Calculated properties

Crystal & Space group & System & Functional & Remark & Result \\
\hline
GaAl2N3 & Cm & - & r2SCAN & - & number of electrons in occupied 2p states per N atom 4.5; N 2p-band center vs. VBM (occupied states) -2.47 eV \\
UO2F2 & R-3m & 2D form, 1 layer & rVV10 & - & cleavage energy 0.2 J/m^2 \\
ScInSb2S6 & R3m & - & GW (G₀W₀@PBEsol) & - & calculated lowest direct band-gap energy E_dir 1.172 eV \\
HfZr2NiRh2Al3 & Amm2 & - & r2SCAN & - & plasma energy 3.32 eV; r.m.s. Fermi speed 3.73 ×10⁵ m/s; interconnect figure of merit ρλ 18.4 ×10⁻¹⁶ Ω m²; smallest principal plasma frequency 1.89 eV; max. plasma freq. 5.10 eV; product of bulk resistivity and mean free path (ρ_0λ) along the optimal axis 8.23 ×10⁻¹⁶ Ω m² \\
Sr5CuO3(O2)3 & P2/m & - & r2SCAN+U+rVV10 & - & formation energy -2.2 eV atom⁻¹ \\
CaV2O6 & C2/c & - & r2SCAN & - & effective mass of electrons 3.40 m0 \\
Li2CdSiS4 & Pmn21 & holes & HSE06 + spin-orbit coupling & - & maximum S²σ/τ at 300 K 11 ×10¹⁰ W/(m K² s); maximum S²σ/τ at 600 K 18 ×10¹⁰ W/(m K² s); maximum S²σ/τ at 900 K 23 ×10¹⁰ W/(m K² s) \\
Pb4SiC5 & R3m & - & LDA & - & calculated E_g 0.0 eV \\
Tl2SnCl6 & Fm-3m & -0.75% biaxial strain in the (001) plane & LDA & doubtful & direction-averaged hole mass m_h (harmonic mean) 1.252 m0 \\
ordered BaTe0.25Se0.25S0.5 & P2/m & - & r2SCAN+rVV10 & - & hole effective mass along the b axis 0.44 m0; effective mass of holes at an angle of 3° to [101] 0.90 m0; effective mass of holes at an angle of 2° to [10−1] 2.6 m0 \\
Ca2BN & C2/m & - & r2SCAN & - & V/N 20 Å³ per atom \\
Cd2OSe & Pnma & - & r2SCAN & - & absorption cross section per particle volume (C_abs/V) for a small sphere immersed in water, 400 to 700 nm 4.6 μm²/μm³; absorption cross section per particle volume (C_abs/V) for a small sphere immersed in water, 700 to 1350 nm 2.0 μm²/μm³ \\
ordered Cd0.5Zn0.5Te & Cm & Cd vacancy (VCd), site 2a at 0.24 0 0.74 & r2SCAN+rVV10 with HSE06 band edges & - & (+2/0) thermodynamic transition level above the valence band edge 0.08 eV; (+2/0) thermodynamic transition level below the conduction band edge 1.75 eV; (0/-1) thermodynamic transition level above the valence band edge 0.20 eV; (0/-1) thermodynamic transition level below the conduction band edge 1.63 eV; (-1/-2) thermodynamic transition level above the valence band edge 0.49 eV; (-1/-2) thermodynamic transition level below the conduction band edge 1.34 eV \\
SrGaAlSe4 & P4/nbm & - & HSE06 & - & calculated E_g 2.8 eV \\
Y5BiTe5 & C2/m & (010) slab, Y5BiTe5-terminated, with Y5BiTe5 beneath & r2SCAN+rVV10 & - & mean of the two principal surface stresses (tension positive) 0.9 N/m \\
Ca2GaRhO5 & Cmc2_1 & - & r2SCAN & - & stiffness coefficient c11 279 GPa; stiffness coefficient c12 81.3 GPa; stiffness coefficient c13 52.6 GPa; stiffness coefficient c22 332 GPa; stiffness coefficient c23 97.1 GPa; stiffness coefficient c33 115 GPa \\
Al2SiS & I-42d & - & PET-OMAD-S (machine-learned potential) & - & second-order elastic constant C44 40.88 GPa; isotropic Poisson ratio (VRH) 0.290; polycrystalline longitudinal sound velocity 7.028 km/s; transverse acoustic velocity v_T in polycrystalline form 3.822 km/s; elastic-constant Debye temperature T_D 456.4 K \\
PtSbS4 & C2/m & - & r2SCAN+rVV10 & - & colour parameter L* 67; CIE 1976 a* coordinate -2; yellowness (b*) -6; chroma in the CIE L*a*b* colour space 7 \\
BaYAuTe2Se & Cmcm & - & HSE06 & - & clamped-ion dielectric permittivity ε(∞) 8.07; n 2.84; Δn 0.107; R (below E_g) 0.230; electronic polarizability α_e 29.8 Å³ per formula unit \\
half-Heusler NbFeSb & - & CB electrons & r2SCAN + spin-orbit coupling & The undoped crystal's own electrons and holes change the coefficient by 10 μV/K or more up to 10¹⁸ per cm³ at 600 K and up to 10¹⁹ at 900 K, and the second set's often at heavier doping and lower temperature too. Those values hang on the gap, and on giving electrons and holes the same relaxation time. HSE06 gives these bands a gap of 1.25 eV & 600 K Seebeck coefficient when doped to 1e+18 carriers per cubic centimeter -539 μV K⁻¹; 600 K Seebeck coefficient when doped to 1e+19 carriers per cubic centimeter -353 μV K⁻¹; 600 K Seebeck coefficient when doped to 1e+20 carriers per cubic centimeter -171 μV K⁻¹; 600 K Seebeck coefficient when doped to 1e+21 carriers per cubic centimeter -51 μV K⁻¹ \\
LiV3O8 & P21/m & - & r2SCAN+rVV10 & - & shear modulus G 45 GPa; Young's modulus of elasticity 112 GPa \\
Sc4RuZn & P4/mmm & neutral antisite Zn on the Ru sublattice (ZnRu), 24-atom cell, from the pure elements & AM05 & doubtful: it includes the strain energy of another functional's geometry & defect formation enthalpy ΔH_f 0.5 eV \\
Ti3Pt2Cu2Al & Pmm2 & - & PBEsol & - & formation energy -0.5 eV atom⁻¹ \\
MgCr2Se4 & Fd-3m & (100) slab, terminated by a half layer of Mg, with 2 Se beneath & r2SCAN & - & average surface formation energy 0.63 J/m^2; occupied surface-state level above the bulk VBM 0.45 eV; onset of empty surface states below the bulk CB edge 0.15 eV; mean surface stress (f_xx + f_yy)/2 (tension positive) 0.8 N/m \\